Formula	Space group	lab value	Method	Lattice parameter along the a axis [Å]	c lattice constant [Å]
CoGa3	P4_2/mnm	a = 6.26, c = 6.48 Å (CoGa3 type, tP16)	optB88-vdW	6.265	6.501